Simulation summary

1. monoclinic silver phosphide (AgP₂) (P2₁/c): r2SCAN meta-GGA bulk elastic modulus 72 GPa
2. monoclinic USb₂O₆ (C2/m): r2SCAN+rVV10 bulk elastic modulus 49 GPa
3. LiMgCuSn (F-43m): PET-OMAD-S (machine-learned potential) bulk elastic modulus 61 GPa
4. monoclinic ordered Cs₀.₅Rb₀.₅LiSnS₂ (Cm): MACE-MPA-0 (machine-learned potential) bulk elastic modulus 14 GPa
5. NiPSe3 (R-3): r2SCAN+rVV10 bulk elastic modulus 36 GPa
6. monoclinic sodium bismuth telluride (NaBiTe₂) (C2/c): r2SCAN+rVV10 bulk elastic modulus 22 GPa
7. K4PdP2 (R-3m): PET-OMat-S (machine-learned potential) bulk elastic modulus 17 GPa
8. tetragonal barium nickel tin germanide (BaNiSnGe₂) (I4mm): r2SCAN meta-GGA bulk elastic modulus 70 GPa
9. monoclinic ordered AlSe₀.₅S₀.₅ (Cm): HSE06+D3 bulk elastic modulus 19 GPa
10. KLiF2 (C2/c): r2SCAN meta-GGA bulk elastic modulus 36 GPa
11. cubic Ca-La-Zn-In compound CaLaZnIn (F-43m): r2SCAN meta-GGA bulk elastic modulus 45 GPa
12. trigonal zinc titanium nitride (Zn₂Ti₄N₃) (P-3m1): r2SCAN meta-GGA bulk elastic modulus 173 GPa